DFT results

We ran r²SCAN+U+rVV10 on MnMgK2Cl6 (R-3m) and found that its maximum integrated spin magnetization within an atomic sphere is 4.46 Bohr magnetons.
When ZnGdFrPo3 (Cmcm) is calculated with r²SCAN+rVV10, the maximum integrated spin magnetization within an atomic sphere is 7.04 Bohr magnetons and the stabilization energy of the best altermagnetic state over the best competing magnetic state is -1.4 meV per magnetic atom.